DFT results

r2SCAN run on Cd3SrO4 in Cmmm, No. 65 finished: electron density-of-states effective mass = 0.18 m0, effective conduction band density of states (300 K) = 2e+18 cm^-3, energy offset of the second conduction band from the first = 4.61 eV, valence-band hole effective mass = 0.99 m0, effective hole mass for density of states calculations = 3.0 m0, N_V (300 K) = 1.3e+20 cm^-3
r2SCAN run on Cu2Bi2O2SeS in P4mm, No. 99 finished: electron density-of-states effective mass = 0.54 m0, effective conduction band density of states (300 K) = 9.9e+18 cm^-3, energy offset of the second conduction band from the first = 0.14 eV, valence-band hole effective mass = 1.1 m0, effective hole mass for density of states calculations = 4.1 m0, N_V (300 K) = 2.1e+20 cm^-3
r2SCAN+rVV10 run on CuCdCl4·4H2O in P-1, No. 2 finished: electron density-of-states effective mass = 20 m0, effective conduction band density of states (300 K) = 2.3e+21 cm^-3, spacing of the two lowest conduction bands in the spin channel of the CBM = 2.36 eV, valence-band hole effective mass = 3.8 m0, in-plane hole effective mass = 2.5 m0, effective hole mass for density of states calculations = 6.0 m0
r2SCAN run on alpha-lanthanum disulfide finished: electron density-of-states effective mass = 0.45 m0, effective conduction band density of states (300 K) = 7.6e+18 cm^-3, energy offset of the second conduction band from the first = 1.16 eV, valence-band hole effective mass = 0.56 m0, effective hole mass for density of states calculations = 2.0 m0, N_V (300 K) = 6.8e+19 cm^-3
r2SCAN+rVV10 run on ZnRb2PH in P21/m, No. 11 finished: electron density-of-states effective mass = 0.81 m0, effective conduction band density of states (300 K) = 1.8e+19 cm^-3, energy offset of the second conduction band from the first = 0.41 eV, valence-band hole effective mass = 2.0 m0, effective hole mass for density of states calculations = 7.2 m0, N_V (300 K) = 4.8e+20 cm^-3
r2SCAN run on Dy3ONS2 in C2/m, No. 12 finished: electron density-of-states effective mass = 1.6 m0, effective conduction band density of states (300 K) = 5.1e+19 cm^-3, energy offset of the second conduction band from the first = 0.25 eV, valence-band hole effective mass = 1.2 m0, effective hole mass for density of states calculations = 2.1 m0, N_V (300 K) = 7.9e+19 cm^-3
r2SCAN run on K2TlNpF8 in I-4m2 finished: electron density-of-states effective mass = 8.9 m0, effective conduction band density of states (300 K) = 6.7e+20 cm^-3, spacing of the two lowest conduction bands in the spin channel of the CBM = 0.34 eV, energy distance to the bottom of the conduction band of opposite spin = 1.38 eV, valence-band hole effective mass = 4.3 m0, effective hole mass for density of states calculations = 4.5 m0
r2SCAN+rVV10 run on C12H13N3O in P-1 finished: electron density-of-states effective mass = 12 m0, effective conduction band density of states (300 K) = 1e+21 cm^-3, energy offset of the second conduction band from the first = 0.14 eV, valence-band hole effective mass = 9.2 m0, effective hole mass for density of states calculations = 10 m0, N_V (300 K) = 8.1e+20 cm^-3